Compound  Symmetry  System  Functional  Remark  Surface energy [J/m2]
Ti3RuO8(001) surface  Immm  terminated by 2 O over Ti3RuO4  DFT (r2SCAN)  -  0.72
Lu7Bi8AlO32  C2  (011) surface  DFT (r2SCAN)  may be polar  0.98
Al3BNP3(010) surface  Cm  5.2 Å film  DFT (r2SCAN)  -  0.83
Cs2BaW2O8(0001) surface  R-3m  -  DFT (r2SCAN)  -  0.19
ordered K0.5Na0.5GaBiSb3(110) surface  Pmn21  -  r2SCAN+rVV10  -  0.63
ScAsO4(112) surface  I41/a  -  DFT (r2SCAN)  -  1.05
MnCu2Al Heusler alloy  Fm-3m  (110) surface, 8.3 Å film  MACE-MPA-0 (machine-learned potential)  -  1.46
NaBaPoBr(101) surface  P4/nmm  -  DFT (r2SCAN)  perhaps lowered by a distortion  0.24